Simulation summary

At the PBEsol level, SrBeBiH (P3m1) shows a n∞ (PBEsol) of 3.41 and an energy of the lowest phonon connecting the band edges of 7.6 meV.